Calculated properties

1. Cu5O4F [P1, #1]: r2SCAN+rVV10 E_form -0.89 eV/atom